Simulation summary

r2SCAN+U predicts that MgFeAlO4 (P4122, no. 91) has a valence-band separation Ev1 − Ev2 within the VBM spin channel of 0.00 eV.
r2SCAN+U gives MnP3O9 (P-1, no. 2) a valence-band separation Ev1 − Ev2 within the VBM spin channel of 0.09 eV.
r2SCAN+U+rVV10 predicts that Rb2WCl6 (C2/m) has a valence-band separation Ev1 − Ev2 within the VBM spin channel of 0.06 eV.
r2SCAN+U predicts that Ba2NiTeO6 (R-3m, no. 166) has a valence-band separation Ev1 − Ev2 within the VBM spin channel of 0.06 eV.
r2SCAN+U gives LiTl3V2Cl9 (C2/m, no. 12) a valence-band separation Ev1 − Ev2 within the VBM spin channel of 0.40 eV.
r2SCAN+U+rVV10 gives Na3Tl3FeBr8 (C2/m, no. 12) a valence-band separation Ev1 − Ev2 within the VBM spin channel of 0.13 eV.
r2SCAN+rVV10 gives C9H4FeN2O4 (P21/c, no. 14) a valence-band separation Ev1 − Ev2 within the VBM spin channel of 0.00 eV.
DFT-r2SCAN predicts that CdIr2O6 (P-31m, no. 162) has a valence-band separation Ev1 − Ev2 within the VBM spin channel of 0.00 eV.
r2SCAN+rVV10 predicts that Na3Bi2NpSe6 (C2/m, no. 12) has a valence-band separation Ev1 − Ev2 within the VBM spin channel of 0.11 eV.
r2SCAN+U+rVV10 predicts that Rb2MnGeI6 (P1) has a valence-band separation Ev1 − Ev2 within the VBM spin channel of 0.08 eV.
r2SCAN+U gives Bi2NiScO6 (Pc, no. 7) a valence-band separation Ev1 − Ev2 within the VBM spin channel of 0.08 eV.
DFT-r2SCAN predicts that BaYb2CuO5 (Pnma, no. 62) has a valence-band separation Ev1 − Ev2 within the VBM spin channel of 0.18 eV.